Formula, Space group, Case, Theory, CBM exchange splitting Δ_ex (G₀W₀/r²SCAN + SOC) [eV], Position of the lowest empty d state relative to the CBM from r²SCAN-based G₀W₀ with spin-orbit coupling [eV]
Cr1 Mn1 O6 Rh2, P1, start: r²SCAN, spin-polarised G₀W₀@r2SCAN (with PBEsol+U's spin-orbit coupling added), 0.00, 0.00